Computed values

VCrAlGe (F-43m) by r²SCAN -> orientationally averaged coefficient of linear thermal expansion αL at 300 K from fully quasiharmonic r²SCAN calculations 15.8 ×10⁻⁶ K⁻¹, r²SCAN fraction of the positive part of CTE(300 K) compensated by modes with γi < 0 0.00 %